Compound	Space group	Functional	Remark	Result
Cu2NiCo3	P4mm	PBEsol	-	cell volume V (Z = 1) 64.20 Å³
PuKRb2F6	P21/c	r2SCAN	-	unit cell volume (Z = 2) 415.8 Å³
Bi17Se2	R-3m	r²SCAN+rVV10	-	volume of the conventional unit cell (hexagonal axes, 57 atoms) 1943 Å³; volume per atom 34.09 Å³
InAl2Cu4BS8	C2	PET-OMAD-S (machine-learned potential)	-	unit-cell volume (32 atoms) 560.3 Å³
BeZn2F6	P-31m	r²SCAN+rVV10	-	cell volume 85.95 Å³; number of atoms in the cell 9; volume per atom 9.550 Å³
tin dioxide (SnO2)	I4/m	r²SCAN+rVV10	-	unit cell volume 358.8 Å³; number of formula units Z 8; volume per atom 14.95 Å³
AgScY2	P4mm	r2SCAN	-	conventional cell volume (Z = 1) 106.3 Å³; volume per atom 26.58 Å³
AlCuSSe	R3m	LDA	-	unit cell volume (hexagonal axes) 230.3 Å³; number of formula units Z 3
IrSn2	Fm-3m	SevenNet-l3i5 (machine-learned potential)	-	volume of the conventional unit cell 266.8 Å³; number of formula units Z 4
Y4GaInSb6	Cm	MACE-MPA-0 (machine-learned potential)	-	conventional cell volume (24 atoms) 853.7 Å³
B4N2PAs	Cm	r2SCAN	-	conventional cell volume (16 atoms) 148.3 Å³; volume per atom 9.267 Å³
Zn10Pd9	Immm	r2SCAN	-	volume of the conventional unit cell 529.0 Å³; number of formula units Z 2
Al5Ni3	P4/mmm	EAM (force field)	doubtful: it relaxed to a cell whose proportions differ from the given one's by over 8%	unit cell volume (8 atoms) 99.52 Å³
W2P3	C2/m	r2SCAN	-	cell volume V 311.2 Å³; number of formula units Z 4
NiFeCo2Zr2	C2/m	EAM (force field)	-	unit cell volume 164.5 Å³; number of formula units Z 2; volume per atom 13.71 Å³
pyrite-type osmium ditelluride	-	r2SCAN	-	unit cell volume (Z = 4) 267.2 Å³